At the DFT-r2SCAN level, LuSiO [R-3m] shows a formation energy of -2.33 eV per atom.
According to DFT-r2SCAN, YMgZr2Ir4 [R-3m] has a formation energy of -0.81 eV per atom.
According to DFT-PBEsol, Cs2Pb2STe2 [C2/m] has a formation energy of -0.68 eV per atom.
At the DFT-r2SCAN level, Ir7Cd [Fm-3m] shows a formation energy of 0.11 eV per atom.